First-principles data

copper indium selenide CuInSe2 (space group R-3m, No. 166) / GGA-PBEsol / ΔH_f: -0.28 eV/atom; vs expt.: CuInSe2 (I-42d): formation enthalpy -200 kJ/mol
alpha-Ni2P2O7 (space group P21/c) / HSE06 / high-frequency dielectric constant ε_∞: 3.04 / n: 1.74 / birefringence: 0.036 / reflectance in the transparent region below the gap: 0.074 / electronic part of the polarisability (α_el): 11.4 Å³ per formula unit
silver magnesium gallium telluride AgMg2GaTe4 (space group I-4, No. 82) / GW (G0W0@r²SCAN) / calculated band gap E_g: 2.39 eV
barium silver germanide BaAg3Ge (space group I4mm, No. 107), fixed BaAg3Pb cell / HSE06 / calculated band gap E_g: 0.00 eV